Simulation summary

formula, symmetry, case, functional, result
monoclinic BiCdO2Cl, "P21/m, monoclinic", n-type conduction, r2SCAN + spin-orbit coupling, Seebeck coefficient at 300 K (doping 1e+18 per cm³) -505 μV/K; Seebeck coefficient at 300 K (doping 1e+19 per cm³) -312 μV/K; Seebeck coefficient at 300 K (doping 1e+20 per cm³) -149 μV/K; Seebeck coefficient at 300 K (doping 1e+21 per cm³) -43 μV/K
tetragonal LaAgTiO4, "P4/nmm, tetragonal", n-type conduction, r2SCAN + spin-orbit coupling, Seebeck coefficient at 300 K (doping 1e+18 per cm³) -465 μV/K; Seebeck coefficient at 300 K (doping 1e+19 per cm³) -271 μV/K; Seebeck coefficient at 300 K (doping 1e+20 per cm³) -105 μV/K